First-principles data

compound  symmetry  method  result
Co$_3$Al$_3$Cr$_2$O$_{12}$  R3  r²SCAN+U  shear modulus 149.4 GPa; Young's modulus 371 GPa
CsMg4Sb2P  P4/mmm  HSE06 hybrid DFT  calculated least direct gap 1.35 eV